DFT results

At the HSE06+D3 level, stibioclaudetite (SbAsO3) shows a volume of the conventional unit cell (Z = 4) of 319.4 Å³ and a volume per atom of 15.97 Å³.
According to r2SCAN, Th2PaPt4 (I-42d) has a volume of the conventional unit cell (Z = 4) of 644.6 Å³.
At the HSE06 level, AlSbO3 (R3m) shows a volume of the conventional unit cell (hexagonal axes) of 170.3 Å³ and a number of atoms in the cell of 15.
According to HSE06, AgCu2VSe4 (P-42m) has a volume of the conventional unit cell of 200.2 Å³, a number of atoms in the cell of 8 and a volume per atom of 25.02 Å³.
At the PET-OMat-S (machine-learned potential) level, BaCa2Mg (P4mm) shows a volume of the conventional unit cell (4 atoms) of 167.1 Å³.
At the PBE level, NaBaBO3 (C2/m) shows a volume of the conventional unit cell of 334.3 Å³ and a number of formula units Z of 4.
At the PBE level, MgSrO4 (I422) shows a volume of the conventional unit cell of 142.6 Å³ and a number of formula units Z of 2.
At the LDA level, K2AgIn3Se6 (C2/c) shows a volume of the conventional unit cell of 2721 Å³ and a number of formula units Z of 8.
At the r2SCAN+rVV10 level, C15H12N2O2 (P21) shows a volume of the conventional unit cell (Z = 2) of 569.2 Å³.
According to LDA, Ru2CuAl3 (Amm2) has a volume of the conventional unit cell of 157.8 Å³ and a number of atoms in the cell of 12.
At the r2SCANh level, Li2WO4-I shows a volume of the conventional unit cell (hexagonal axes) of 1690 Å³ and a number of formula units Z of 18.
According to r2SCAN-L, YPd2Ge2 (I4/mmm) has a volume of the conventional unit cell of 184.5 Å³ and a number of atoms in the cell of 10.